First-principles data

1. triclinic Y2Au2ZnHg2 (No. 2), P-1 order with 25% unlike pairs: PET-MAD-S 1.6 (machine-learned potential) (remark: doubtful: a label or description may not fit the structure that was computed) energy relative to the ordered Cm structure 11.19 meV per atom